amorphous Hf0.5Si0.5O1.45N0.36 on 4H-SiC was studied in r2SCAN with hybrid band edges (remark: a learned potential made the glass), where its VBO (barrier for holes from 4H-SiC into Hf0.5Si0.5O1.45N0.36) equals 1.304 eV. double perovskite strontium magnesium molybdate [No. 14] (T/K = 600) was studied in r2SCAN meta-GGA, where its phononic part of the thermal conductivity for heat flow along the crystallographic a axis equals 1.8 W/m-K, its lattice thermal conductivity along the b axis equals 1.8 W/m-K and its phonon thermal conductivity parallel to c equals 1.6 W/m-K. Within r2SCAN meta-GGA, EuCuAs [No. 194] is found to have a DOS at the Fermi level of 0.32 per eV per atom. Within DFT (PBEsol), In6AlP7 [I-4m2] (remark: doubtful) is found to have an average high-frequency dielectric constant of 10.81, an average lattice thermal conductivity at 300 K of 29.39 W/m-K, a κ_L perpendicular to c at 300 K of 34.10 W/m-K, a Tr(κ_L)/3 at 300 K with zero isotopic mass variance of 29.52 W/m-K and a zero-frequency electronic refractive index (directional average) of 3.288. FeNbTe2 [No. 53] was studied in r2SCAN+rVV10, where its magnetization M equals 0.52 μB per atom. CaPdPb4 [No. 63] was studied in DFT (PBEsol), where its calculated band-gap energy equals 0.00 eV. SnGe2Si3N8 [No. 9] was studied in r2SCAN meta-GGA, where its low-frequency dielectric constant equals 9.1. Within r2SCAN meta-GGA, LuCuO3 [No. 62] is found to have a rigidity modulus of 69.8 GPa, an E-modulus of 182 GPa, a Poisson ratio of 0.30, a mass per unit volume of 8.80 g/cc, a bulk modulus (K) of 143 GPa and a universal anisotropic index of 0.57. Gd2V2O7 [P-1] was studied in r2SCAN0 (remark: not the ground state; doubtful), where its calculated widest gap in the density of states around E_F equals 3.585 eV. Within r2SCAN meta-GGA, the (100) surface of Ti5CrIn2 [I4/mcm] is found to have a WF of 4.03 eV. FrGdHgSe3 [No. 63] was studied in r2SCAN+rVV10, where its T_N equals 3.0 K, its mean-field ordering temperature equals 7.4 K, its Curie–Weiss temperature equals -8.1 K, its spin-wave bandwidth equals 0.55 meV and its speed of the fastest magnons equals 0.30 km s⁻¹. YNi2Zn4 [No. 139] was studied in DFT (PBEsol), where its elastic stiffness constant C33 equals 260.0 GPa, its elastic stiffness constant C44 equals 49.31 GPa, its Hill-averaged Poisson ratio equals 0.302, its longitudinal sound velocity v_l (polycrystalline) equals 5.017 km s⁻¹, its transverse wave speed c_T in a polycrystalline solid equals 2.674 km s⁻¹ and its Debye temperature derived from elastic moduli equals 367.2 K. HfNb2Mo2 [No. 63] was studied in r2SCAN meta-GGA, where its DOS at the Fermi level (SOC included) equals 1.07 per eV per atom. Na3PaNp2N6 [No. 12] was studied in HSE06 hybrid DFT, where its calculated band-gap energy equals 2.26 eV. melt-quenched amorphous (Hf0.77Ti0.13Si0.1)O2 was studied in r2SCAN+rVV10 (remark: a learned potential made the glass), where its harmonic c_V at 100 K equals 0.127 J/g·K, its harmonic c_V at 150 K equals 0.190 J/g·K, its harmonic c_V at 200 K equals 0.241 J/g·K, its harmonic c_V at 250 K equals 0.280 J/g·K, its harmonic c_V at 300 K equals 0.309 J/g·K and its harmonic c_V at 400 K equals 0.347 J/g·K. Ag2ThI8 [No. 12] was studied in r2SCAN+rVV10, where its calculated band gap of the monolayer equals 1.81 eV, its calculated minimum vertical band gap of the free-standing layer equals 1.82 eV and its calculated energy gap of an isolated layer including spin–orbit effects equals 1.65 eV. Within r2SCAN and HSE06, copper oxysulfate (Cu2O(SO4)) [No. 12] is found to have a max. polar LO freq. of 1279 cm^-1. Within r2SCAN meta-GGA, FeCoAs [F-43m] is found to have a calculated band-gap energy of 0.00 eV. Within GAM, HfMnCoPt [Pmmm] is found to have an average DOS within approximately ±0.2 eV of the Fermi level of 0.468 states/eV per atom, a mean carrier speed at the Fermi energy of 3.920 10⁵ m/s, a spin polarization near the Fermi level of -88.81 %, a largest local magnetic moment (spin contribution) of 3.426 μ_B, a magnetocrystalline anisotropy energy (MAE, easy axis positive) of 0.164 meV/atom and a MCA energy density (+ easy axis, − easy plane) of 1.838 MJ/m³. Within r2SCAN+rVV10, AlN(10-10) [P6_3mc] with a TeO3(10-11) [R-3c] overlayer is found to have a work of separation per unit area of 3.05 J/m2, a shortest interatomic distance across the interface of 1.53 Å and an interface dipole Δ of 2.35 eV. Within r2SCAN meta-GGA, CrIr2Pd [No. 166] is found to have a maximum integrated spin magnetization within an atomic sphere of 2.35 μ_B. Within r2SCAN with HSE06 band edges, Si vacancy in BeZnSi2As4 [I-4] (site 2b at 0 0 0.5) (remark: further charges may be stable) is found to have a PL FWHM (300 K, hole capture, initial charge -2) of 0.22 eV. CoAlPaO6 [No. 149] was studied in r2SCAN+U, where its hull distance equals 61 meV/atom, its mass per unit volume equals 7.05 g/cc and its ΔE_f with SOC equals -2.774 eV per atom. Within r2SCAN meta-GGA, Y2Cu3Al5 [No. 99] is found to have a magnetization M of 0.00 μB per atom. Zr3Ni4Si4 [No. 71] was studied in r2SCAN meta-GGA, where its nickel electric field gradient (V_zz) equals -1.52 ×10²¹ V/m², its η of the EFG at Ni equals 0.92, its magnitude of C_Q(Ni) equals 5.95 MHz and its highest pure quadrupole resonance frequency of nickel equals 3.37 MHz. Within r2SCAN meta-GGA, V2TaSn [No. 63] is found to have a volume of 16.2 Å³/atom. ZrTiCN [No. 160] was studied in r2SCAN meta-GGA, where its closest Ti–C contact distance equals 2.18 Å, its closest Ti–N contact distance equals 2.21 Å and its closest Zr–N contact distance equals 2.28 Å. La5RhZn4 [No. 123] was studied in r2SCAN meta-GGA, where its closest La–Rh contact distance equals 3.11 Å and its closest La–Zn contact distance equals 3.22 Å. Rb2NbTe2S [P-1] was studied in r2SCAN+rVV10, where its Rb 4p orbital occupancy per atom equals 6.0, its normalized first moment of the occupied Rb 4p projected density of states about the VBM equals -11.19 eV, its Nb 4d orbital occupancy per atom equals 4.1, its normalized first moment of the occupied Nb 4d projected density of states about the VBM equals -2.43 eV, its Te 5s orbital occupancy per atom equals 1.8 and its normalized first moment of the occupied Te 5s projected density of states about the VBM equals -10.14 eV. KAgBiCl6 [No. 5] was studied in HSE06 hybrid DFT, where its max. abs. magnetic moment per Ag atom (within atomic spheres) equals 0.43 μ_B and its max. abs. magnetic moment per Cl atom (within atomic spheres) equals 0.13 μ_B. K3NpCl6 [No. 148] was studied in HSE06 hybrid DFT, where its calculated minimum direct band gap equals 3.82 eV. Within r2SCAN+rVV10, melt-quenched amorphous Si0.054B0.652N0.293:H (8 at.% H, 2.475 g/cm3) (remark: a learned potential made the glass) is found to have an E-modulus of 282.124 GPa, a mean coordination of 4.303, an average bond length of 1.679 Å, a formation energy per atom of -0.365 eV per atom and a mean normal stress (positive in compression) of 2.014 GPa.